Simulation summary

compound, symmetry, functional, result
GaZnCuSr, "R3m, no. 160", GGA-PBEsol, "cell volume (hexagonal axes, Z = 3) 255.8 Å³; volume per atom 21.32 Å³"
Ba2PoI2, "R-3m, no. 166", rev-vdW-DF2, "unit cell volume (hexagonal axes, Z = 3) 728.7 Å³"
Al4Zn3AuY2, "P-4m2, no. 115", r²SCAN, volume of the unit cell (Z = 1) 185.3 Å³; volume per atom 18.53 Å³
Al3Nb5C, "P6_3/mcm, no. 193", PET-OMAD-S (machine-learned potential), conventional cell volume 277.7 Å³; number of atoms in the cell 18
RuMn3Y2Si4, "C222, no. 21", r²SCAN, unit cell volume 322.2 Å³; number of formula units Z 2
PtHfS2Se2, "Pm, no. 6", PET-OMat-S+D3(BJ) (machine-learned potential), cell volume 126.8 Å³; number of formula units Z 1
Na2BaSrSb2, P-4m2, PET-OMAD-S (machine-learned potential), unit cell volume (6 atoms) 228.1 Å³; volume per atom 38.02 Å³
Fe2TcP, "I-4, no. 82", r²SCAN, cell volume V 385.6 Å³; number of atoms in the cell 32
Ga5Co2Y4, "P2/m, no. 10", r²SCAN, volume of the conventional unit cell (Z = 1) 223.5 Å³
V2W, "Fd-3m, no. 227", r²SCAN, unit-cell volume (Z = 8) 338.4 Å³; volume per atom 14.10 Å³
Y3N2, R-3m, r²SCAN, unit cell volume (hexagonal axes) 277.7 Å³; number of atoms in the cell 15
Rb3K3H4Br2, "C2, no. 5", r²SCAN, unit cell volume (24 atoms) 730.9 Å³
trigonal YOF, -, GGA-PBEsol, volume of the conventional unit cell (hexagonal axes) 232.0 Å³; number of formula units Z 6
SnZrS4, "C2/m, no. 12", LDA, unit cell volume 255.1 Å³; number of atoms in the cell 12
LiRb2Sb, "Cmcm, no. 63", r2SCAN+rVV10, cell volume (16 atoms) 618.2 Å³; volume per atom 38.64 Å³
Ba3Au2Cu2As4, P-3m1, HSE06, cell volume (Z = 1) 281.7 Å³; volume per atom 25.61 Å³
Mg2NH, "I4_1/amd, no. 141", r²SCAN, volume of the conventional unit cell (Z = 4) 171.0 Å³
Sc2Au2Sn, P4/mbm, r²SCAN, unit cell volume (Z = 2) 204.1 Å³
BeAl4S7, C2, r²SCAN, cell volume 486.0 Å³; number of atoms in the cell 24
Sn2Cs2O5, "C2/m, no. 12", r²SCAN, unit cell volume 361.7 Å³; number of formula units Z 2
In2NAs, "P-4m2, no. 115", r²SCAN, volume of the unit cell 169.2 Å³; number of atoms in the cell 8
BaTa2O6, Pbam, HSE06, conventional cell volume 249.5 Å³; number of formula units Z 2
BaCo2Sb2, P4/nmm, GGA-PBE, volume of the conventional unit cell (Z = 2) 218.1 Å³; volume per atom 21.81 Å³
AuRbCsSb, "P2_1/m, no. 11", r2SCAN+rVV10, unit cell volume (Z = 2) 309.4 Å³; volume per atom 38.67 Å³